crystal; space group; functional; result
hexagonal barium molybdenum arsenide (BaMo₃As₃); #176; r2SCAN; "mean Bader effective charge Q_B of Ba 1.38 e; mean Bader effective charge Q_B of Mo 0.52 e; mean Bader effective charge Q_B of As -0.98 e"
hexagonal magnesium iridium indium germanide (Mg₃IrIn₃Ge₂); #189; r2SCAN; "mean Bader effective charge Q_B of Mg 1.58 e; mean Bader effective charge Q_B of Ir -2.14 e; mean Bader effective charge Q_B of In 0.20 e; mean Bader effective charge Q_B of Ge -1.59 e"
hexagonal intermetallic Y₃RuAl₃Sn₂; #189; r2SCAN; "mean Bader effective charge Q_B of Y 1.60 e; mean Bader effective charge Q_B of Ru -3.30 e; mean Bader effective charge Q_B of Al 0.85 e; mean Bader effective charge Q_B of Sn -2.02 e"
Ca2Cu; Pnma; r2SCAN+rVV10; mean Bader effective charge Q_B of Cu -1.76 e
monoclinic strontium tin oxide (SrSnO₃); #15; r2SCAN; "mean Bader effective charge Q_B of Sr 1.63 e; mean Bader effective charge Q_B of Sn 2.49 e; mean Bader effective charge Q_B of O -1.37 e"
monoclinic intermetallic Zr₃Au₄Al₂; #12; r2SCAN; "mean Bader effective charge Q_B of Zr 1.46 e; mean Bader effective charge Q_B of Au -1.77 e; mean Bader effective charge Q_B of Al 1.37 e"
tetragonal scandium rhodium zinc silicide (Sc₂Rh₅ZnSi₂); #127; r2SCAN; "mean Bader effective charge Q_B of Sc 1.67 e; mean Bader effective charge Q_B of Rh -1.04 e; mean Bader effective charge Q_B of Zn 0.28 e; mean Bader effective charge Q_B of Si 0.78 e"
tetragonal CeYO₂I₂; #99; r2SCAN+rVV10; "mean Bader effective charge Q_B of Ce 2.02 e; mean Bader effective charge Q_B of Y 2.17 e; mean Bader effective charge Q_B of O -1.38 e; mean Bader effective charge Q_B of I -0.71 e"
CoGa; P21; r2SCAN; "mean Bader effective charge Q_B of Co -0.22 e; mean Bader effective charge Q_B of Ga 0.22 e"
Ca2AlRhO5; Cmc21; r2SCAN; "mean Bader effective charge Q_B of Ca 1.57 e; mean Bader effective charge Q_B of Al 2.56 e; mean Bader effective charge Q_B of Rh 1.25 e; mean Bader effective charge Q_B of O -1.39 e"
monoclinic copper beryllium chloride (CuBe₂Cl₆); #15; r2SCAN+U+rVV10; "mean Bader effective charge Q_B of Cu 0.99 e; mean Bader effective charge Q_B of Be 1.72 e; mean Bader effective charge Q_B of Cl -0.74 e"
orthorhombic Ag₅PS₄Br₂; #38; r2SCAN; "mean Bader effective charge Q_B of Ag 0.48 e; mean Bader effective charge Q_B of P 1.38 e; mean Bader effective charge Q_B of S -0.68 e; mean Bader effective charge Q_B of Br -0.53 e"
cubic intermetallic ZrNi₄Cd; #216; r2SCAN; "mean Bader effective charge Q_B of Zr 1.63 e; mean Bader effective charge Q_B of Ni -0.43 e; mean Bader effective charge Q_B of Cd 0.08 e"
tetragonal intermetallic La₂AgAl₇; #99; r2SCAN; "mean Bader effective charge Q_B of La 1.38 e; mean Bader effective charge Q_B of Ag -2.15 e; mean Bader effective charge Q_B of Al -0.09 e"
orthorhombic intermetallic CaAu₂Zn₅; #71; r2SCAN; "mean Bader effective charge Q_B of Ca 1.43 e; mean Bader effective charge Q_B of Au -1.11 e; mean Bader effective charge Q_B of Zn 0.16 e"
monoclinic titanium niobium telluride (Ti₄NbTe₈); #12; r2SCAN+rVV10; "mean Bader effective charge Q_B of Ti 1.43 e; mean Bader effective charge Q_B of Nb 1.08 e; mean Bader effective charge Q_B of Te -0.85 e"
monoclinic titanium nickel phosphide (Ti₃Ni₄P₄); #6; r2SCAN; "mean Bader effective charge Q_B of Ti 1.49 e; mean Bader effective charge Q_B of Ni -0.10 e; mean Bader effective charge Q_B of P -1.02 e"
monoclinic NaUICl₄; #12; r2SCAN+U; "mean Bader effective charge Q_B of Na 0.90 e; mean Bader effective charge Q_B of U 2.34 e; mean Bader effective charge Q_B of I -0.53 e; mean Bader effective charge Q_B of Cl -0.68 e"
trigonal magnesium rhodium telluride (Mg₂Rh₃Te); #164; r2SCAN; "mean Bader effective charge Q_B of Mg 1.60 e; mean Bader effective charge Q_B of Rh -1.09 e; mean Bader effective charge Q_B of Te 0.07 e"
rhombohedral potassium cerium selenide (KCeSe₂); #166; r2SCAN+rVV10; "mean Bader effective charge Q_B of K 0.80 e; mean Bader effective charge Q_B of Ce 1.82 e; mean Bader effective charge Q_B of Se -1.31 e"
trigonal intermetallic Ba₆Rh₂Au; #162; r2SCAN; "mean Bader effective charge Q_B of Ba 0.88 e; mean Bader effective charge Q_B of Rh -1.84 e; mean Bader effective charge Q_B of Au -1.49 e"
monoclinic Cs₂Se₃S₂; #12; r2SCAN+rVV10; "mean Bader effective charge Q_B of Cs 0.81 e; mean Bader effective charge Q_B of Se -0.20 e; mean Bader effective charge Q_B of S -0.51 e"
Mg3NiSi3; C2/m; r2SCAN; "mean Bader effective charge Q_B of Mg 1.61 e; mean Bader effective charge Q_B of Ni -1.06 e; mean Bader effective charge Q_B of Si -1.25 e"
Ag3Au12In; P-6m2; r2SCAN; "mean Bader effective charge Q_B of Ag 0.29 e; mean Bader effective charge Q_B of Au -0.15 e; mean Bader effective charge Q_B of In 0.94 e"